Computed values

According to r2SCAN+U, tetragonal FeCo₂CsO₆ (I-42d) has an average volume per atom of 20.5 A^3/atom.

At the r2SCAN+U level, rhombohedral perovskite CoLaO₃ (no spin) shows a D_calc of 7.40 g/cm^3. Measurements on CoLaO3 (R-3c) find a density of 7280 kg/m³ (298 K, theoretical density from lattice constants).

At the HSE06 level, rock-salt ZnO (Fm-3m) shows a calculated electronic band gap of 2.74 eV. When ZnO (hexagonal) is measured, the band gap is 3.2 eV (300 K, direct).

At the r2SCAN+rVV10 level, Li3Mn4AgBi4 (P-4m2) shows an enthalpy of formation of -0.18 eV atom⁻¹.

According to a learned potential, quasi-harmonic to first order, on a structure that the potential relaxed and DFT didn't, Y3Tc (Pnma) has a linear thermal expansion coefficient αc at 300 K calculated with a machine learning interatomic potential of -1.5 ×10⁻⁶ K⁻¹.

According to r²SCAN, tetragonal Ru₂KGe₂ (I4/mmm) has a D_calc of 6.34 g/cm^3, an atomization energy per atom of 4.37 eV atom⁻¹ and a density of states at the Fermi energy of 0.61 per eV per atom.

According to HSEsol, a sheet of Bi2SeTe2 (two layers, turned 180°, Te over Se) has a calculated Eg^dir of 1.139 eV.

At the VASP (PBE+U) level, Sr–O in 400 nm of Ga20In16N36, doped to 3e16 cm⁻³ shows an energy of the defect level above the VB edge of 0.3140 eV, an open-circuit voltage (VOC) of 1.43 V and a log10(J_dark) of -26.8 A/cm².

According to r²SCAN, MgCoGe (Pnma) has an enthalpy of formation of -0.19 eV atom⁻¹.

At the r²SCAN level, Pa2Ru3Ga (R-3m) shows a D_calc of 13.21 g/cm^3, an atomization energy per atom of 6.26 eV atom⁻¹ and a density of states at the Fermi energy of 0.96 per eV per atom.

At the r²SCAN level, orthorhombic MgSiAs₂ (C222) shows a D_calc of 3.60 g/cm^3 and an atomization energy per atom of 3.42 eV atom⁻¹.

According to r2SCAN+rVV10, monoclinic MgRb₂SiSe₄ (C2) has a calculated electronic band gap of 2.98 eV.